Computed values

Compound & Symmetry & System & Functional & Remark & Result & lab value \\
\hline
thallium gallium selenide & I4/mcm & - & r2SCAN+SOC & - & valence-band spin splitting Δv 0.00 meV; k-linear spin-splitting coefficient of the valence band 0.00 eV Å; spin splitting of the conduction band 0.00 meV; spin-splitting coefficient α for conduction electrons 0.00 eV Å & - \\
KEuN3H6 & P21/c & - & r2SCAN & - & Eu quadrupolar coupling constant CQ (absolute value) 294 MHz; max. NQR freq. (Eu) 80.8 MHz & - \\
TiNpCdO6 & P-31c & - & r2SCAN+U & - & avg. Bader charge (Cd) 1.44 e; avg. Bader charge (Np) 2.82 e; avg. Bader charge (Ti) 2.35 e; avg. Bader charge (O) -1.10 e & - \\
Al5P3Se3 & Pmm2 & - & r2SCAN+SOC & - & valence-band spin splitting Δv 0.00 meV; spin splitting of the conduction band 0.00 meV & - \\
amorphous Ga0.8Zr0.2O0.97N0.42 on 4H-SiC & - & - & r2SCAN with hybrid band edges & a learned potential made the glass; this method failed a lab check: barrier for electrons & conduction band discontinuity (Ga0.8Zr0.2O0.97N0.42 minus 4H-SiC) -0.796 eV & - \\
AgLa5Te4 & Immm & - & r2SCAN+rVV10 & - & mean Bader basin volume V_Bader of Ag 38.3 Å3; mean Bader basin volume V_Bader of La 25.0 Å3; mean Bader basin volume V_Bader of Te 42.2 Å3 & - \\
Ga2CuRu & Fm-3m & - & LDA & - & formation energy from the elements -0.1 eV/atom & - \\
La0.7Al0.15Zr0.1Hf0.05O1.57 glass & - & - & r2SCAN+rVV10 & a learned potential made the glass; this method failed its lab check; its conductivities tend to be low & Allen–Feldman thermal conductivity κAF at T = 100 K 0.421 W m-1 K-1; Allen–Feldman thermal conductivity κAF at T = 150 K 0.559 W m-1 K-1; Allen–Feldman thermal conductivity κAF at T = 200 K 0.650 W m-1 K-1; Allen–Feldman thermal conductivity κAF at T = 250 K 0.710 W m-1 K-1; Allen–Feldman thermal conductivity κAF at T = 400 K 0.797 W m-1 K-1; Allen–Feldman thermal conductivity κAF at T = 500 K 0.822 W m-1 K-1 & - \\
Au(110)/CuAlTe2(110) & - & - & r2SCAN+rVV10 & - & shortest interatomic distance across the interface 2.58 Å; interface dipole potential 0.19 eV & - \\
a-TaYO4/4H-SiC insulator-semiconductor interface & - & - & r2SCAN & a learned potential made the glass & gate insulator density ρ_ins 6.546 g/cm³; insulator ε∞ 3.909 & - \\
CsKTl2I4 & P2/m & - & r2SCAN shifted to the HSE06 gap+SOC & - & static refractive index n(0) 2.02; electronic dielectric constant 4.08; index of refraction at 589 nm 2.12; double refraction at long wavelengths 0.028; optical anisotropy Δn (589 nm) 0.041; constringence 13 & - \\
NbCo2Sr3O9 & C2 & - & r2SCAN+U & - & volume 12 A^3/atom & - \\
In0.125Al0.875As0.0625Sb0.9375/AlAs0.3125Sb0.6875 on AlSb(001) & - & - & HSE06+SOC & - & ΔEc (AlAs0.3125Sb0.6875 relative to In0.125Al0.875As0.0625Sb0.9375) -0.288 eV; ΔEv (In0.125Al0.875As0.0625Sb0.9375 relative to AlAs0.3125Sb0.6875) 0.0926 eV; theoretical band gap of In0.125Al0.875As0.0625Sb0.9375 1.48 eV; theoretical band gap of AlAs0.3125Sb0.6875 1.28 eV & - \\
orthorhombic-I zirconium(IV) oxide & - & (010) slab, top layer O, then Zr, O and O, from the bulk band edges & HSE06 & - & E_vac − E_VBM 8.5 eV & - \\
ZnFeY2 & P4/mmm & - & r2SCAN & - & CIELAB lightness L* 69; CIE 1976 a* coordinate 2; b* value -3; chroma in the CIE L*a*b* colour space 4 & - \\
Bi2Sn4Ba & C2/m & - & r2SCAN+rVV10 & - & imaginary dielectric function ε2 (interband only) at 3 eV 15; imaginary dielectric function ε2 (interband only) at 5 eV 3.9 & - \\
Ir4WV & P2/c & 2:2 superlattice & PET-OMAD-S (machine-learned potential) & - & incompressibility 315 GPa & - \\
perovskite caesium calcium hydride & Pm-3m & - & r2SCAN & - & occupation n_5p per Cs atom 6.0; occupied Cs 5p band center relative to the valence band maximum -7.20 eV; occupation n_1s per H atom 1.6; occupied H 1s band center relative to the valence band maximum -0.59 eV & - \\
Y2C(10-14) on a monoclinic HfZrO4(001) [ferroelectric hafnia (100)] substrate & - & - & r2SCAN+rVV10 with HSE06 band edges & this method failed a lab check: a barrier's change between two metals on one substrate & electron injection barrier 1.08 eV; hole injection barrier 4.64 eV & - \\
Au3AgCa4 & Pmm2 & - & r2SCAN & - & stiffness matrix element C44 26.2 GPa; stiffness matrix element C55 17.7 GPa; stiffness matrix element C66 25.7 GPa & - \\
ZnMgS2 & P-4m2 & substitutional manganese impurity at the magnesium site (Mn_Mg) & r2SCAN with HSE06 band edges & - & ZPL (e⁻ capture at q = +1) 3.26 eV; reorganization energy for electron capture by the q = +1 defect 0.40 eV; mean phonon energy of the q → q − 1 electron-capture transition with q = +1 35 meV; PL band maximum ħω_max for radiative capture of a CBM electron in charge state +1 2.85 eV & - \\
La2RhPt3As4 & P-4m2 & - & r2SCAN & - & shortest Pt–As distance 2.49 Å; shortest Rh–As distance 2.56 Å; shortest La–Rh distance 3.31 Å & - \\
CaSr2SbN & P4/mmm & (001) slab, top layer a half layer of Sr2N, then CaSb, from the bulk band edges & r2SCAN+rVV10 & - & conduction band minimum below the vacuum level 1.5 eV & - \\
CaCrTi(PO4)3 & R3c & - & r2SCAN+U & - & formation energy from the elements -2.8 eV/atom & - \\
MgScY2 & Imm2 & - & r2SCAN & - & worst-axis ρ0λ 24.1 ×10⁻¹⁶ Ω m² & - \\
In3Au3AgPd2 & P-62m & - & r2SCAN & - & volume 18 A^3/atom & - \\
Pd(111)/hexagonal ZnS(0001)A [4H polytype] & - & - & r2SCAN+rVV10 & this method failed a lab check: work of separation & work per unit area to separate the interface into two free surfaces 2.08 J m-2 & - \\
GaSrO2Cl & C2/m & - & r2SCAN & - & electric field gradient (EFG) Vzz at strontium nuclei 4.04 ×10²¹ V/m²; ηQ(Sr) 0.40; Sr quadrupolar coupling constant CQ (absolute value) 29.8 MHz; max. NQR freq. (Sr) 4.90 MHz; electric field gradient (EFG) Vzz at gallium nuclei -8.82 ×10²¹ V/m²; ηQ(Ga) 0.03 & - \\
Al2Sc & P6/mmm & - & r2SCAN & - & density 2.999 g/cm³; average nearest-neighbor distance ⟨dNN⟩ 2.722 Å; unit-cell edge length a 4.452 Å; c 3.191 Å; average Al-site bond length (3 nearest neighbors) 2.570 Å & Al2Sc (Fd-3m): density 3.017 g/cm³ (X-ray density) \\
SnIn2Ca5 & I4/mcm & - & r2SCAN & - & reflectance at 450 nm 55 %; reflectance at 550 nm 57 %; reflectance at 633 nm 52 %; reflectance at 650 nm 53 % & - \\
BaEr2S4 & Pnma & - & r2SCAN shifted to the HSE06 gap & - & na(589 nm) 2.41; refractive index nb at 589 nm 2.47; refractive index nc at 589 nm 2.45 & - \\
ScAuS2 & R-3m & - & r2SCAN+rVV10 & - & density 5.68 g/cm³; crystal binding energy relative to isolated atoms 4.89 eV/atom & - \\